orthorhombic La₃Al₄ [Immm]; r2SCAN meta-GGA; mean atomic volume: 28 Å^3/atom
monoclinic Sr₇Mn₄O₁₂ [P2₁/c]; r2SCAN+U; B/G: 1.72; vl: 5.58 km s⁻¹; transverse elastic wave velocity vt: 3.19 km s⁻¹; average elastic wave velocity vm: 3.55 km s⁻¹; θD: 432 K; minimum phonon thermal conductivity: 1.1 W/mK
MgZr2 [R-3m]; r2SCAN meta-GGA; absolute value of eQV_zz/h at the zirconium nucleus: 27.1 MHz; highest pure quadrupole resonance frequency of zirconium: 8.12 MHz
hexagonal Sr₂Mg₆Ga₃ [P6̄2m]; r2SCAN meta-GGA; electric field gradient (EFG) Vzz at strontium nuclei: -0.51 ×10²¹ V/m²; Sr-site field-gradient asymmetry parameter: 0.00; absolute value of eQV_zz/h at the strontium nucleus: 3.78 MHz; highest pure quadrupole resonance frequency of strontium: 0.631 MHz; electric field gradient (EFG) Vzz at gallium nuclei: -2.56 ×10²¹ V/m²; Ga-site field-gradient asymmetry parameter: 0.76
orthorhombic Na₂GeCl₄ [Cmmm]; TM (remark: doubtful); harmonic average of the effective mass of holes over crystal directions: 1.958 m_0
trigonal CdZnPdF₆ [P3̄1c]; r2SCAN meta-GGA; average electron effective mass: 29.00 m_0
trigonal Al₂GaP₃Ge₃S₃ [P31m]; PET-OMat-S+D3(BJ) (machine-learned potential); formation energy per atom: -0.4 eV/atom
monoclinic AgCuGa₂Te₂Se₂ [C2]; r2SCAN+rVV10; vibrational free energy at 50 K: 24 meV/atom; vibrational free energy at 100 K: 17 meV/atom; vibrational free energy at 200 K: -8 meV/atom; vibrational free energy at 298 K: -45 meV/atom; vibrational free energy at 600 K: -201 meV/atom; vibrational free energy at 1000 K: -468 meV/atom
Ta6Ni16Si7 [Fm-3m]; r2SCAN meta-GGA; D(EF): 0.59 per eV per atom
InGaP₂ (001)–MoAl₅ interface; r2SCAN with HSE06 band edges (remark: this method failed its lab check); Schottky barrier height for holes: 1.20 eV
P3̄m1 SrZn₂P₂ (0001)/F4̄3m AlAs (111)A interface; r2SCAN+rVV10; separation work: 1.23 J/m2; shortest nearest-neighbor distance across the interface: 2.51 Å; interface dipole: 0.07 eV
Y3Ni4Zn2 [C2/m]; r2SCAN meta-GGA; absorption cross section per unit volume of a small sphere in water from 400 to 700 nm: 18 μm²/μm³; absorption cross section per unit volume of a small sphere in water from 700 to 1350 nm: 5.5 μm²/μm³
gallium mononitride, Zn_Ga–Be_Ga pair; HSE06 hybrid DFT; metastable acceptor ionization energy (0/-1): 0.40 eV; metastable (0/-1) level's depth below the conduction band minimum: 2.79 eV
monoclinic Sr₃Au₂Sn₂ [C2/m], (001)-oriented surface, d_slab = 7.6 Å; HSE06 hybrid DFT; E_vac − EF: 3.2 eV
orthorhombic BeSiAsP [I2₁2₁2₁], (001)-oriented surface, half a plane of As termination above BeSi; r2SCAN meta-GGA; Δz of surface As (positive away from the slab center): 0.06 Å
triclinic Nb₂V₄O₉ [P1], (102̄)-oriented surface; r2SCAN meta-GGA; surface energy γ: 1.5 J/m2